First-principles data

## orthorhombic ordered Cd0.4Zn0.6S0.4Se0.6 (space group Imm2, #44), uniaxially strained by -2.25% along [010], zero transverse strain
DFT-r2SCAN results
E(ε) − E(0): 3.923 meV per atom
uniaxial stress (+ tensile, − compressive): -2.402 GPa

## tetragonal Hf2Ir2CoNiAl2 (space group P-4m2, #115), -2% [100] uniaxial strain
SevenNet-l3i5 (machine-learned potential) results
E(ε) − E(0): -0.809 meV per atom
uniaxial stress (+ tensile, − compressive): -1.292 GPa

## monoclinic Sc3HfZr2Ni6 (space group C2/m, #12), under biaxial strain of +2% in the (001) plane, other dimensions fixed
PET-MAD-S 1.6 (machine-learned potential) results
E(ε) − E(0): 10.58 meV per atom
⟨σ∥⟩ (tension positive): 4.305 GPa

## orthorhombic SiC (space group Cmmm, #65), strained +4.5% in shear between [010] and [100]
GFN1-xTB (tight binding) results
E(ε) − E(0): 1.308 meV per atom
stress in shear: 0.619 GPa

## rhombohedral ordered Cd0.75Zn0.25S0.25Te0.75 (space group R3m, #160), biaxially strained by +1.5% in the (11-20) plane
DFT-PBEsol results
E(ε) − E(0): 3.302 meV per atom
⟨σ∥⟩ (tension positive): 1.169 GPa

## rhombohedral Be2Zn3Se4Te (space group R3m, #160), biaxially strained by -2% in the (11-20) plane
SevenNet-0+D3(BJ) (machine-learned potential) results
E(ε) − E(0): 5.744 meV per atom
⟨σ∥⟩ (tension positive): -2.149 GPa

## GaAl4As4Sb (space group Imm2), +1.5% biaxial strain in the (001) plane
GFN1-xTB (tight binding) results
E(ε) − E(0): 2.123 meV per atom
⟨σ∥⟩ (tension positive): 0.955 GPa

## trigonal K3HCl2 (space group P-3m1, #164), +0.75% [11-20] uniaxial strain
DFT-PBEsol results
E(ε) − E(0): 0.095 meV per atom
uniaxial stress (+ tensile, − compressive): 0.146 GPa

## orthorhombic ordered In0.5Al0.5N (space group Pmc2_1, #26), biaxially strained by -1.6% in the (010) plane
SevenNet-0 (machine-learned potential) results
E(ε) − E(0): 6.185 meV per atom
⟨σ∥⟩ (tension positive): -4.762 GPa

## zinc-blende GaAs (space group F-43m), -1% biaxial strain in the (110) plane
DFT-r2SCAN results
E(ε) − E(0): 2.437 meV per atom
⟨σ∥⟩ (tension positive): -1.636 GPa

## rock-salt PbSe (space group Fm-3m, #225), strained +1.8% in shear between [001] and [110]
DFT-r2SCAN results
E(ε) − E(0): 0.545 meV per atom
stress in shear: 0.329 GPa

## purple plague (AuAl2) (space group Fm-3m), -1% biaxial strain in the (111) plane
EAM (force field) results
E(ε) − E(0): -3.689 meV per atom
⟨σ∥⟩ (tension positive): 2.137 GPa